Calculated properties

We ran r²SCAN+SOC on YMn₂SnSi (Cmcm) (remark: another spin order may be lower) and found that its total magnetic moment is 7.31 μB per formula unit.

When HfRuGe2 (Pbam) is calculated with r2SCAN, the magnetic moment is 0.00 μB per formula unit.

We ran PBE on RuTiO₄ (Cmmm) (remark: other calculations of this phase find no net moment) and found that its total magnetic moment is 1.34 μB per formula unit.

We ran r²SCAN+U on SrMn(PO₄)₂ (C2/m) and found that its total magnetic moment per formula unit is 0.00 μB.

We ran r2SCAN on YSc₂NbN₄ (I4/mmm) and found that its net moment per formula unit is 0.00 μB.

When Ni₃BiN (I4̄m2) is calculated with r²SCAN+rVV10 (remark: the magnetic order is undecided), the total spin moment per formula unit is 0.47 μB.

When TlScSb₂O₈ (Imm2) is calculated with r²SCAN+rVV10, the total magnetic moment per formula unit is 0.00 μB.

We ran r²SCAN+rVV10 on CsYbBr₃ (Pnma) and found that its magnetic moment is 0.00 μB per formula unit.

We ran r2SCAN on Mn₂FeSn (Imm2) and found that its magnetic moment per formula unit is 0.00 μB.

We ran r²SCAN+rVV10 on LaNdMn₂As₂Te₂ (P3m1) (remark: 4f moments left out) and found that its M_tot is 0.00 μB per formula unit.

When MoF₅ (C2/m) is calculated with BLYP (remark: it relaxed far from the starting structure), the total magnetic moment per formula unit is 0.00 μB.

When MnIrPtAl (I4̄m2) is calculated with r2SCAN, the magnetic moment per formula unit is 0.00 μB.

We ran r²SCAN+U on K₂AcPu₃O₁₂ (C2/m) and found that its magnetic moment is 3.00 μB/formula unit.

When Ce₃Ni₃Sb₄ (I4̄3d) is calculated with r2SCAN, the total magnetic moment per formula unit is 0.00 μB.

When NaMgPO4 (Pna21) is calculated with r²SCAN+rVV10, the net magnetic moment is 0.00 μB/formula unit.

When LuAl₂B₆ (P6/mmm) is calculated with PBEsol, the total magnetic moment per formula unit is 0.00 μB.

When Ga₂SeS (P3m1) is calculated with vdW-DF-cx, the total magnetic moment is 0.00 μB per formula unit.

We ran WC on FePbGeTaO6 (F-43m) (remark: another spin order may be lower) and found that its net moment is 5.0 μB/formula unit.

When LiCrNbO₄ (P4₃22) is calculated with PBEsol (remark: another spin order may be lower), the net magnetic moment is 3.70 μB per formula unit.

When LaPdIn₅ (P4/mmm) is calculated with r²SCAN+rVV10, the net moment per formula unit is 0.00 μB.

We ran PBEsol on Nb2MnFe2Al (Cmcm) (remark: another spin order may be lower) and found that its net moment per formula unit is 3.78 μB.

We ran r2SCAN on Ni₅P₄ (P6₃mc) and found that its magnetic moment is 0.00 μB per formula unit.

When Pt₃Se₂ (P2₁/m) is calculated with r²SCAN+rVV10, the magnetic moment is 0.00 μB per formula unit.

We ran AM05 on TiHg (P4/nmm) and found that its magnetic moment is 0.25 μB per formula unit.

We ran r2SCAN on CsNbN2 (I-42d) and found that its magnetic moment is 0.00 μB/formula unit.

When L10 FeNi (P4/mmm) is calculated with PBEsol, the net moment per formula unit is 3.16 μB.

When Y3Bi2I2 (R-3m) is calculated with r²SCAN+D4, the total spin moment is 0.00 μB/formula unit.

When Cs₂RuI₆ (Fm3̄m) is calculated with PBEsol+SOC (remark: another spin order may be lower), the total magnetic moment is 1.83 μB per formula unit.

When FeCoPdMn (Pmmm) is calculated with PBEsol (remark: another spin order may be lower), the magnetic moment is 8.71 μB/formula unit.

We ran HSEsol on CuBr (Fm3̄m) and found that its net magnetic moment is 0.00 μB per formula unit.

We ran r²SCAN+U on La2MnPdO6 (P21/c) and found that its total spin moment per formula unit is 5.0 μB.

When InNbTe₃ (P4/nmm) is calculated with r²SCAN+rVV10 (remark: the magnetic order is undecided), the total magnetic moment is 0.00 μB per formula unit.